Simulation summary

crystal  symmetry  method  remark  result
RbAgC2  P-6m2  DFT-r2SCAN  -  magnetic moment 0.00 μB/formula unit
Zn2Mn3O8 (zinc manganese oxide)  P6_3mc, hexagonal  r2SCAN+U  -  total magnetic moment per formula unit 9.00 μB
Fe4PdNi5  Pmmm  PBEsol+SOC  another spin order may be lower  magnetic moment 14.15 μB per formula unit
VF2 (vanadium fluoride)  P4_2/mnm, tetragonal  DFT-r2SCAN  -  total magnetic moment per formula unit 0.00 μB
O3Sb2  P4_2/nmc, tetragonal  DFT-r2SCAN  -  magnetic moment 0.00 μB/formula unit
Tb6HgSe4 (terbium mercury selenide)  Cmcm, orthorhombic  r2SCAN+rVV10  4f moments left out  net magnetic moment 0.00 μB per formula unit
Mg13Sn3B7  P-3  DFT-r2SCAN  -  net moment 0.00 μB per formula unit
Ta3HgP2S2  P-6m2  DFT-r2SCAN  -  net magnetic moment per formula unit 0.00 μB
CrF4 (chromium fluoride)  P2_1/c, monoclinic  r2SCAN+rVV10  other calculations of this phase find no net moment  magnetic moment 2.0 μB/formula unit
AlZr6N4 (aluminum zirconium nitride)  Cmcm, orthorhombic  DFT-r2SCAN  -  total magnetic moment per formula unit 0.00 μB
K2SiTe5  I4/mcm  DFT-r2SCAN  -  net moment 0.00 μB per formula unit
intermetallic LaAgAl2  R-3m, rhombohedral  DFT-r2SCAN  -  total magnetic moment 0.00 μB/formula unit
intermetallic TiPd2Zn3  P4mm, tetragonal  mBEEF  other calculations of this phase find no net moment  total spin moment 0.75 μB per formula unit
LiAg(OH)2  C2  DFT-HSE06  -  net magnetic moment 0.00 μB per formula unit
BiIO4  Pca2_1, orthorhombic  r2SCAN+D4  -  net moment per formula unit 0.00 μB
B2BaBiKO6  R-3m, rhombohedral  r2SCAN+rVV10  -  magnetic moment per formula unit 0.00 μB
ThPt2Si2 (thorium platinum silicide)  P4/nmm, tetragonal  DFT-r2SCAN  -  magnetic moment per formula unit 0.00 μB
MnTcBr6 (manganese technetium bromide)  P312, trigonal  r2SCAN+U  -  net magnetic moment 0.00 μB/formula unit
MgMn2O4 (magnesium manganese oxide)  Imma, orthorhombic  DFT-PBE  -  magnetic moment per formula unit 2.00 μB
Rb4Re2O9 (rubidium rhenium oxide)  P2_1, monoclinic  r2SCAN0  -  net moment per formula unit 0.00 μB
EuCu4P3 (europium copper phosphide)  P4/mmm, tetragonal  DFT-r2SCAN  -  total magnetic moment per formula unit 6.6 μB
intermetallic ThMn3Al2  P6/mmm, hexagonal  DFT-r2SCAN  -  net moment 0.00 μB per formula unit
intermetallic Cr2Fe3NiPt2  Fmmm, orthorhombic  DFT-r2SCAN  -  net magnetic moment 1.81 μB per formula unit
norsethite BaC2MgO6  R-3m, rhombohedral  DFT-PBE  -  net magnetic moment 0.00 μB per formula unit
Ruddlesden-Popper Ba3S7Zr2  I4/mmm, tetragonal  DFT-r2SCAN  -  total spin moment per formula unit 0.00 μB
BBiO3  Pna2_1, orthorhombic  DFT-r2SCAN  -  magnetic moment 0.00 μB/formula unit
Na4RuO4  I4/m  DFT-PBE  other calculations of this phase find no net moment  magnetic moment 2.00 μB per formula unit
TaMn3  P3m1  DFT-PBEsol  -  net magnetic moment 0.00 μB/formula unit
ScRuFe2O6 (scandium ruthenium iron oxide)  R3, rhombohedral  WC  another spin order may be lower  net moment per formula unit 1.0 μB
WCoRh7  Fmm2  DFT-r2SCAN  another spin order may be lower  magnetic moment 1.46 μB per formula unit
Cs2FN2  C2/m, monoclinic  DFT-r2SCAN  -  net magnetic moment 0.00 μB per formula unit
NaGa2Cr2O4 (sodium gallium chromium oxide)  P-3m1, trigonal  r2SCAN+U  -  total magnetic moment 0.00 μB/formula unit